r2SCAN predicts that copper nickel tin selenide (Cu2NiSnSe4) (space group #5) has a magnitude of CQ(Ni) of 22.9 MHz, a max. NQR freq. (Ni) of 11.8 MHz, an EFG tensor eigenvalue Vzz for Sn of 1.67 ×10²¹ V/m² and a tin electric field gradient (EFG) asymmetry parameter of 0.48.

r²SCAN+rVV10 gives lithium barium lanthanum selenide (LiBaLaSe3) (space group #63) a magnitude of CQ(Ba) of 21.2 MHz, a max. NQR freq. (Ba) of 11.0 MHz, an EFG tensor eigenvalue Vzz for La of 3.07 ×10²¹ V/m², a lanthanum electric field gradient (EFG) asymmetry parameter of 0.39, a magnitude of CQ(La) of 15.3 MHz and a max. NQR freq. (La) of 3.23 MHz.

r2SCAN gives BaAu3Ga (space group I4mm) a magnitude of CQ(Ga) of 5.05 MHz and a max. NQR freq. (Ga) of 2.52 MHz.

r²SCAN+rVV10 gives potassium plutonium sulfide (KPuS2) (space group #166) a magnitude of CQ(S) of 1.21 MHz and a max. NQR freq. (S) of 0.623 MHz.

r2SCAN gives barium strontium iridium oxide (Ba3SrIrO6) (space group #167) a magnitude of CQ(Sr) of 133 MHz, a max. NQR freq. (Sr) of 22.2 MHz, an EFG tensor eigenvalue Vzz for O of 9.95 ×10²¹ V/m², an oxygen electric field gradient (EFG) asymmetry parameter of 0.10, a magnitude of CQ(O) of 6.16 MHz and a max. NQR freq. (O) of 1.84 MHz.

r²SCAN+rVV10 gives Y4GeSbTe2 (space group #10) a magnitude of CQ(Sb) of 20.0 MHz and a max. NQR freq. (Sb) of 5.93 MHz.

r²SCAN+U predicts that MnCmO4 (space group #141) has a magnitude of CQ(O) of 4.98 MHz and a max. NQR freq. (O) of 1.49 MHz.

r2SCAN gives lithium ruthenium hydride (Li4RuH6) (space group #167) a magnitude of CQ(H) of 0.064 MHz and a max. NQR freq. (H) of 0.050 MHz.